Calculated properties

GaAlO3 in R3c by DFT-PBEsol → unit cell volume (hexagonal axes, Z = 6) 272.2 Å³
RuGe2 in I4/mcm by DFT-PBEsol → unit cell volume 183.6 Å³, number of atoms in the cell 12
Ti2TaAl3 in Cmmm by OFR2 → unit cell volume (12 atoms) 191.5 Å³
TiTaRu2 in P4/mmm by DFT-PBEsol → unit cell volume (Z = 1) 59.12 Å³, volume per atom 14.78 Å³
HfZr3Mo2N6 in P-3m1 by DFT-PBEsol → unit cell volume (12 atoms) 135.0 Å³, volume per atom 11.25 Å³
HgZnCd3STe4 in P1 by DFT-r2SCAN → unit cell volume (10 atoms) 316.1 Å³
CuCdAlSe3 in Cm by AM05 → unit cell volume (Z = 2) 289.5 Å³, volume per atom 24.13 Å³
perovskite lutetium nickelate in Pnma by DFT-r2SCAN → unit cell volume (Z = 4) 204.0 Å³
antimony(III) selenide (Sb2Se3) in P-3m1 by vdW-DF3-opt1 → unit cell volume 136.7 Å³, number of atoms in the cell 5
Pb2TiNbO6 in P4/mmm by CHGNet 0.3.0 (machine-learned potential) → unit cell volume 133.2 Å³, number of formula units Z 1, volume per atom 13.31 Å³
Na2Ba2GaGe2 in C2/m by DFT-r2SCAN → unit cell volume (Z = 4) 861.0 Å³, volume per atom 30.75 Å³
TaNb3Co4 in I4mm by DFT-r2SCAN → unit cell volume (16 atoms) 225.8 Å³, volume per atom 14.11 Å³
TaZrCrRu in P4mm by DFT-r2SCAN → unit cell volume 64.69 Å³, number of atoms in the cell 4
InSnAs in I4mm by DFT-PBEsol → unit cell volume 141.9 Å³, number of atoms in the cell 6, volume per atom 23.65 Å³
Cu4ZnSn in C2/m by DFT-r2SCAN → unit cell volume 164.1 Å³, number of atoms in the cell 12
NbW3S7Se in Cm by GFN1-xTB (tight binding) → unit cell volume 408.5 Å³, number of formula units Z 2, volume per atom 17.02 Å³